1. MnRh$_{2}$Se$_{4}$ (Fd-3m): DFT-r2SCAN largest spin moment within a sphere 4.13 μB
2. GdO$_{8}$RbW$_{2}$ (C2/c): DFT-r2SCAN largest spin moment within a sphere 6.87 μB